Mg5Se4S (Immm, No. 71), F substituting for Se, site 4j at 0.5 0 0.3, in the growth that favours it most by r2SCAN with HSE06 band edges → formation energy with Fermi level at valence band top (charge +1) -1.02 eV, formation energy with Fermi level at valence band top (charge 0) 1.66 eV, formation energy with Fermi level at valence band top (charge -1) 4.99 eV
Cd5TeS4 (I-4m2, No. 119), In substituting for Cd, site 4e at 0 0 0.19, in the growth that favours it most by r2SCAN+rVV10 with HSE06 band edges → formation energy with Fermi level at valence band top (charge +1) -0.95 eV, formation energy with Fermi level at valence band top (charge 0) 0.41 eV
SrZr(PO4)2 (P-1, No. 2), H interstitial, in the growth that favours it most by r2SCAN with HSE06 band edges → formation energy with Fermi level at valence band top (charge +1) -2.05 eV, formation energy with Fermi level at valence band top (charge -1) 6.64 eV
Ca2AuSb (Fm-3m, No. 225), As substituting for Sb, in the growth that favours it most by r2SCAN+rVV10 with HSE06 band edges → formation energy with Fermi level at valence band top (charge 0) -0.01 eV
Ag2GaAlS4 (I-4), Mg on Ga's site, in the growth that favours it most by r2SCAN with HSE06 band edges (remark: further charges may be stable) → formation energy with Fermi level at valence band top (charge 0) 0.87 eV, formation energy with Fermi level at valence band top (charge -1) 1.47 eV
RbGe3As3 (Pnma), Sn on As's site, site 4c at 0.04 0.25 0.87, in the growth that favours it most by r2SCAN+rVV10 with HSE06 band edges → formation energy with Fermi level at valence band top (charge 0) 1.22 eV, formation energy with Fermi level at valence band top (charge -1) 1.28 eV
SrCu2GeS4 (P3221), F on S's site, site 6c at 0.04 0.53 0.95, in the growth that favours it most by r2SCAN with HSE06 band edges → formation energy with Fermi level at valence band top (charge +1) 0.90 eV, formation energy with Fermi level at valence band top (charge 0) 2.47 eV, formation energy with Fermi level at valence band top (charge -1) 3.02 eV
ScVO4 (Cmcm, No. 63), N substituting for O, site 8g at 0.24 0.98 0.25, in the growth that favours it most by r2SCAN with HSE06 band edges → formation energy with Fermi level at valence band top (charge +1) 2.59 eV, formation energy with Fermi level at valence band top (charge 0) 3.80 eV, formation energy with Fermi level at valence band top (charge -1) 5.99 eV
Sr3Ga3SbSi2O14 (P321), Mn on Ga's site, in the growth that favours it most by r2SCAN with HSE06 band edges (remark: further charges may be stable) → formation energy with Fermi level at valence band top (charge +4) -2.68 eV, formation energy with Fermi level at valence band top (charge +2) -3.22 eV, formation energy with Fermi level at valence band top (charge +1) -2.44 eV, formation energy with Fermi level at valence band top (charge -1) 4.13 eV, formation energy with Fermi level at valence band top (charge -2) 10.10 eV
CaB4S7 (Pmn2_1, No. 31), vacant B site, site 4b at 0.25 0.17 0.39, in the growth that favours it most by r2SCAN with HSE06 band edges (remark: further charges may be stable) → formation energy with Fermi level at valence band top (charge +3) 0.27 eV, formation energy with Fermi level at valence band top (charge +2) 0.49 eV, formation energy with Fermi level at valence band top (charge +1) 1.18 eV, formation energy with Fermi level at valence band top (charge 0) 2.32 eV, formation energy with Fermi level at valence band top (charge -1) 3.28 eV, formation energy with Fermi level at valence band top (charge -2) 4.99 eV
WN2 (Fd-3m, No. 227), H interstitial, in the growth that favours it most by r2SCAN with HSE06 band edges → formation energy with Fermi level at valence band top (charge +1) -0.89 eV, formation energy with Fermi level at valence band top (charge 0) 0.49 eV
K3Au3Sb2 (R-3m, No. 166), vacant K site, site 6c at 0 0 0.42, in the growth that favours it most by r2SCAN+rVV10 with HSE06 band edges → formation energy with Fermi level at valence band top (charge 0) 1.25 eV, formation energy with Fermi level at valence band top (charge -1) 1.27 eV
C11H13ClN2O2 (P2_1, No. 4), S substituting for O, site 2a at 0.41 0.21 0.93, in equilibrium with the phases into which the crystal would decompose by r2SCAN+rVV10 with HSE06 band edges (remark: further charges may be stable) → formation energy with Fermi level at valence band top (charge 0) 0.82 eV
Ca3Al2As4 (C2/c, No. 15), vacant As site, site 8f at 0.15 0.09 0.94, in the growth that favours it most by r2SCAN with HSE06 band edges (remark: further charges may be stable) → formation energy with Fermi level at valence band top (charge -3) 6.52 eV
BiSb7Te12 (C2/m, No. 12), Sb on the Bi site, in the growth that favours it most by r2SCAN+rVV10 with HSE06 band edges (remark: Its formation energy is below zero at every Fermi level, so either the crystal takes up this defect in bulk, or a competing phase that would limit it isn't listed) → formation energy with Fermi level at valence band top (charge 0) -0.13 eV
Ge-I, Fe interstitial, in the growth that favours it most by r2SCAN with HSE06 band edges (remark: further charges may be stable) → formation energy with Fermi level at valence band top (charge +3) 3.25 eV, formation energy with Fermi level at valence band top (charge +2) 2.58 eV, formation energy with Fermi level at valence band top (charge +1) 2.27 eV, formation energy with Fermi level at valence band top (charge 0) 2.72 eV, formation energy with Fermi level at valence band top (charge -1) 4.04 eV
nordenskiöldine (CaSn(BO3)2), Ca on the Sn site, in the growth that favours it most by r2SCAN with HSE06 band edges (remark: further charges may be stable) → formation energy with Fermi level at valence band top (charge -1) 5.17 eV, formation energy with Fermi level at valence band top (charge -2) 7.69 eV
CaMg3GeN4 (Cm, No. 8), vacant Mg site, site 2a at 0.79 0 0.15, in equilibrium with the phases into which the crystal would decompose by r2SCAN with HSE06 band edges → formation energy with Fermi level at valence band top (charge +2) 3.71 eV, formation energy with Fermi level at valence band top (charge -1) 5.22 eV, formation energy with Fermi level at valence band top (charge -2) 6.36 eV
CaSnO3 (Pnma, No. 62), N substituting for O, site 8d at 0.2 0.55 0.7, in the growth that favours it most by r2SCAN with HSE06 band edges → formation energy with Fermi level at valence band top (charge +1) 1.64 eV, formation energy with Fermi level at valence band top (charge 0) 3.21 eV, formation energy with Fermi level at valence band top (charge -1) 5.83 eV
YBiO4 (P2/c), Y vacancy, in equilibrium with the phases into which the crystal would decompose by r2SCAN with HSE06 band edges → formation energy with Fermi level at valence band top (charge +2) 2.10 eV, formation energy with Fermi level at valence band top (charge +1) 3.10 eV, formation energy with Fermi level at valence band top (charge -1) 5.90 eV, formation energy with Fermi level at valence band top (charge -2) 8.22 eV, formation energy with Fermi level at valence band top (charge -3) 9.86 eV
Ge7Si9 (Pm, No. 6), B substituting for Ge, site 1b at 0.38 0.5 1.0, in the growth that favours it most by r2SCAN with HSE06 band edges → formation energy with Fermi level at valence band top (charge 0) 1.10 eV, formation energy with Fermi level at valence band top (charge -1) 1.12 eV
titanite-type CaAlTaO5, Ti substituting for Ta, in the growth that favours it most by r2SCAN with HSE06 band edges → formation energy with Fermi level at valence band top (charge 0) 1.97 eV, formation energy with Fermi level at valence band top (charge -1) 3.09 eV, formation energy with Fermi level at valence band top (charge -2) 8.29 eV
Cu2ZnSiTe2S2 (C2, No. 5), vacant S site, in the growth that favours it most by r2SCAN with HSE06 band edges → formation energy with Fermi level at valence band top (charge +2) 2.57 eV, formation energy with Fermi level at valence band top (charge 0) 1.67 eV, formation energy with Fermi level at valence band top (charge -1) 2.77 eV, formation energy with Fermi level at valence band top (charge -2) 4.28 eV
Li4Ca(BO3)2 (Pnnm, No. 58), vacant Ca site, in the growth that favours it most by r2SCAN with HSE06 band edges (remark: further charges may be stable) → formation energy with Fermi level at valence band top (charge +2) 4.65 eV, formation energy with Fermi level at valence band top (charge -1) 5.23 eV, formation energy with Fermi level at valence band top (charge -2) 7.68 eV